First-principles data

Formula & Space group & Functional & Remark & Result \\
\hline
Er$_{3}$Al$_{2}$ & P4$_{2}$/mnm, tetragonal & r2SCAN & - & net moment without 4f moments 0.00 μB per formula unit \\
CaPm$_{3}$Mn$_{4}$O$_{12}$ & Pm, monoclinic & r²SCAN+U & 4f levels left out & net moment without 4f moments 15.00 μB per formula unit; magnetisation without 4f moments 0.77 T; spin polarisation at Fermi level percent without 4f moments 100 \\
NdCrOSe$_{2}$ & C2/m, monoclinic & r2SCAN & - & net moment without 4f moments 0.00 μB per formula unit \\
DyMnGe & Pnma, orthorhombic & r2SCAN & - & net moment without 4f moments 0.00 μB per formula unit \\